Simulation summary

According to the bands' velocities (r2SCAN, with PBEsol's spin-orbit correction), S1 Sb1 Sc2 (R-3m) (spin-orbit: if heavy) has a r2SCAN plasma frequency of 3.85 eV.